DFT results

ordered Sr₀.₅Ca₀.₅Ga (Cmcm) by r2SCAN -> energy above the convex hull 43 meV atom⁻¹, crystal binding energy relative to isolated atoms 2.87 eV per atom, density of states at the Fermi energy 0.92 per eV per atom, γ_bare 4.32 mJ/(mol K²), mass density 3.82 g cm⁻³
Sc₂RhGa (P4/mmm) by r2SCAN -> energy above the convex hull 24 meV atom⁻¹, crystal binding energy relative to isolated atoms 4.94 eV per atom, density of states at the Fermi energy 0.53 per eV per atom, γ_bare 5.00 mJ/(mol K²), mass density 6.17 g cm⁻³
PdInBi (Cmcm) by r²SCAN+rVV10 -> energy above the convex hull 67 meV atom⁻¹, crystal binding energy relative to isolated atoms 3.54 eV per atom, density of states at the Fermi energy 0.38 per eV per atom, γ_bare 2.70 mJ/(mol K²), mass density 10.26 g cm⁻³, SOC-corrected formation energy -0.313 eV per atom
Zr₂AuGa₃ (Fmmm) by r2SCAN -> energy above the convex hull 61 meV atom⁻¹, crystal binding energy relative to isolated atoms 4.49 eV per atom, density of states at the Fermi energy 0.35 per eV per atom, γ_bare 4.86 mJ/(mol K²), mass density 9.11 g cm⁻³, SOC-corrected formation energy -0.612 eV per atom
PtAgAu (C2/m) by r2SCAN -> energy above the convex hull 52 meV atom⁻¹, crystal binding energy relative to isolated atoms 4.00 eV per atom, density of states at the Fermi energy 0.37 per eV per atom, γ_bare 2.61 mJ/(mol K²), mass density 16.7 g cm⁻³, SOC-corrected formation energy -0.004 eV per atom
Nb₃SnC₂ (P6₃/mmc) by r2SCAN -> energy above the convex hull 34 meV atom⁻¹, crystal binding energy relative to isolated atoms 6.83 eV per atom, density of states at the Fermi energy 0.48 per eV per atom, γ_bare 6.72 mJ/(mol K²), mass density 8.19 g cm⁻³, SOC-corrected formation energy -0.530 eV per atom
Sr₂AuGe₂Si (Fmmm) by r2SCAN -> energy above the convex hull 2 meV atom⁻¹, crystal binding energy relative to isolated atoms 3.95 eV per atom, density of states at the Fermi energy 0.13 per eV per atom, γ_bare 1.92 mJ/(mol K²), mass density 6.16 g cm⁻³, SOC-corrected formation energy -0.720 eV per atom
ZrNi₄Al₈ (I4/mmm) by r2SCAN -> energy above the convex hull 24 meV atom⁻¹, crystal binding energy relative to isolated atoms 4.69 eV per atom, density of states at the Fermi energy 0.46 per eV per atom, γ_bare 14.2 mJ/(mol K²), mass density 5.04 g cm⁻³
TiTaMnFe (P4mm) by r2SCAN -> energy above the convex hull 35 meV atom⁻¹, crystal binding energy relative to isolated atoms 5.28 eV per atom, density of states at the Fermi energy 0.28 per eV per atom, γ_bare 2.60 mJ/(mol K²), mass density 10.43 g cm⁻³, SOC-corrected formation energy -0.152 eV per atom
Y2Ni3Al5 (Cmc21) by r2SCAN -> energy above the convex hull 101 meV atom⁻¹, crystal binding energy relative to isolated atoms 4.60 eV per atom, density of states at the Fermi energy 0.45 per eV per atom, γ_bare 10.6 mJ/(mol K²), mass density 4.93 g cm⁻³
CsNiOs2O8 (P-1) by r²SCAN+U -> energy above the convex hull 107 meV atom⁻¹, density of states at the Fermi energy 0.47 per eV per atom, γ_bare 13.4 mJ/(mol K²), mass density 5.56 g cm⁻³, SOC-corrected formation energy -1.258 eV per atom
RbLaCuSe₃ (Cmcm) by r²SCAN+rVV10 -> energy above the convex hull 102 meV atom⁻¹, crystal binding energy relative to isolated atoms 4.26 eV per atom, density of states at the Fermi energy 0.39 per eV per atom, γ_bare 5.52 mJ/(mol K²), mass density 4.97 g cm⁻³